Computed values

Crystal; Space group; Functional; Remark; ΔH_mix relative to MnFe5 (Cmmm) and VFe5 (Cmmm) [meV atom⁻¹]; Poisson's ratio (Voigt–Reuss–Hill average); Polycrystalline longitudinal elastic wave velocity vl [km s⁻¹]; vt (polycrystal) [km s⁻¹]; Elastic Debye temperature θD [K]
MnVFe10; C2/m; PBEsol; doubtful; -5.351; 0.293; 6.469; 3.497; 523.4